crystal & space group & method & result \\
\hline
UWB$_{4}$ & Cmmm & r2SCAN & average self-force constant of U 261 N/m; average self-force constant of W 323 N/m; average self-force constant of B 242 N/m \\
silver hexafluoroarsenate & R$\bar{3}$ & r2SCAN & average self-force constant of Ag 46 N/m; average self-force constant of As 814 N/m; average self-force constant of F 181 N/m \\
Cs$_{2}$SrV$_{4}$O$_{12}$ & P4/mmm & r2SCAN & average self-force constant of Cs 35 N/m; average self-force constant of Sr 88 N/m; average self-force constant of V 801 N/m; average self-force constant of O 254 N/m \\
MgCd2Se3 & Imm2 & r2SCAN+rVV10 & average self-force constant of Mg 98 N/m; average self-force constant of Cd 90 N/m; average self-force constant of Se 117 N/m \\
LiBa$_{2}$B$_{5}$O$_{10}$ & P2$_{1}$/m & r2SCAN & average self-force constant of Li 97 N/m; average self-force constant of Ba 95 N/m; average self-force constant of B 595 N/m; average self-force constant of O 383 N/m \\
α-Li$_{2}$MnSnS$_{4}$ & - & r2SCAN & average self-force constant of Li 45 N/m; average self-force constant of Mn 111 N/m; average self-force constant of Sn 239 N/m; average self-force constant of S 122 N/m \\
SrB$_{2}$S$_{4}$ & Cccm & r2SCAN & average self-force constant of Sr 71 N/m; average self-force constant of B 247 N/m; average self-force constant of S 184 N/m \\
β-divanadium nitride & P$\bar{3}$1m & r2SCAN & average self-force constant of V 262 N/m; average self-force constant of N 304 N/m \\
L12 Ni$_{3}$Sn & - & r2SCAN & average self-force constant of Ni 125 N/m; average self-force constant of Sn 194 N/m \\
thiospinel CuTi$_{2}$S$_{4}$ & - & r2SCAN & average self-force constant of Cu 97 N/m; average self-force constant of Ti 115 N/m; average self-force constant of S 149 N/m \\
BaTeF$_{6}$ & Fdd2 & r2SCAN & average self-force constant of Ba 99 N/m; average self-force constant of Te 494 N/m; average self-force constant of F 111 N/m \\
KGd(CO$_{3}$)$_{2}$ & C2/c & r2SCAN & average self-force constant of K 38 N/m; average self-force constant of Gd 224 N/m; average self-force constant of C 897 N/m; average self-force constant of O 389 N/m \\
BaSrAg2P2 & P-3m1 & r2SCAN+rVV10 & average self-force constant of Ba 70 N/m; average self-force constant of Sr 71 N/m; average self-force constant of Ag 72 N/m; average self-force constant of P 93 N/m \\
K$_{3}$MnCrO$_{8}$ & R3m & r2SCAN & average self-force constant of K 38 N/m; average self-force constant of Mn 1137 N/m; average self-force constant of Cr 1003 N/m; average self-force constant of O 270 N/m \\
NaEuAsS4 & Ama2 & r2SCAN & average self-force constant of Na 33 N/m; average self-force constant of Eu 69 N/m; average self-force constant of As 299 N/m; average self-force constant of S 108 N/m \\
Ba2MgSe3 & Pnma & r2SCAN+rVV10 & average self-force constant of Ba 68 N/m; average self-force constant of Mg 97 N/m; average self-force constant of Se 78 N/m \\